Computed values

According to HSE06 + SOC, holes in Bi5CuS8 (space group C2) has a thermopower S with 1e+18 carriers/cm³ at 600 K of -46 μV/K, a thermopower S with 1e+19 carriers/cm³ at 600 K of 350 μV/K, a thermopower S with 1e+20 carriers/cm³ at 600 K of 232 μV/K and a thermopower S with 1e+21 carriers/cm³ at 600 K of 74 μV/K.
According to r2SCAN + SOC, mobile holes (h⁺) in LaInTeO₆ (space group P3̄1c) (remark: The holes are so heavy that they may hop rather than move in bands, which the calculation assumes) has a thermopower S with 1e+18 carriers/cm³ at 600 K of 839 μV/K, a thermopower S with 1e+19 carriers/cm³ at 600 K of 641 μV/K, a thermopower S with 1e+20 carriers/cm³ at 600 K of 442 μV/K and a thermopower S with 1e+21 carriers/cm³ at 600 K of 245 μV/K.